With r²SCAN+D3(BJ), we obtain for tetragonal In5Ga2As7 (#119) a unit cell volume (28 atoms) of 739.3 Å³. With r²SCANh, we obtain for CuBe2B (Fm-3m) a cell volume V of 129.8 Å³ and a number of atoms in the cell of 16. With DFT-r2SCAN, we obtain for L12 yttrium trialuminide a volume of the conventional unit cell (4 atoms) of 76.44 Å³. With DFT-PBEsol, we obtain for monoclinic Cd3SnPb2As3Sb3 (#8) a unit-cell volume (Z = 2) of 761.7 Å³. Calculations on tetragonal HfVO4 (#123) with CHGNet 0.3.0 (machine-learned potential) yield a unit cell volume of 60.70 Å³ and a number of atoms in the cell of 6. With DFT-r2SCAN, we obtain for trigonal VNb2TiN4 (#156) a volume of the unit cell (Z = 1) of 80.33 Å³. With DFT-PBEsol, we obtain for Na2Ni2CS (P4mm) a volume of the unit cell of 102.6 Å³ and a number of atoms in the cell of 6. Calculations on cubic TiNi2Al (#225) with DFT-PBE yield a cell volume of 205.1 Å³ and a number of atoms in the cell of 16. Calculations on tetragonal La3YO4F4 (#107) with SevenNet-l3i5+D3(BJ) (machine-learned potential) yield a cell volume V of 370.0 Å³ and a number of formula units Z of 2. With DFT-PBEsol, we obtain for monoclinic Cd2V3O8 (#12) a cell volume of 299.2 Å³ and a number of formula units Z of 2. Calculations on tetragonal ScPdNS (#123) with DFT (LDA) yield a unit cell volume of 53.75 Å³ and a number of atoms in the cell of 4. With PET-OMAD-S (machine-learned potential), we obtain for orthorhombic TaNbAsP (#25) a volume of the unit cell of 130.7 Å³, a number of formula units Z of 2 and a volume per atom of 16.33 Å³. With DFT-PBEsol, we obtain for Cu5CoPd3Pt (Pmm2) a unit-cell volume of 126.9 Å³ and a number of formula units Z of 1. Calculations on monoclinic CuNbCO5 (#12) with r²SCAN+rVV10 yield a unit cell volume (Z = 8) of 825.6 Å³ and a volume per atom of 12.90 Å³. With rev-vdW-DF2, we obtain for Sc4C2Ge (R3m) a volume of the unit cell (hexagonal axes, 21 atoms) of 388.2 Å³. Calculations on Cs7BiTe (Amm2) with rev-vdW-DF2 yield a cell volume V (Z = 2) of 1139 Å³.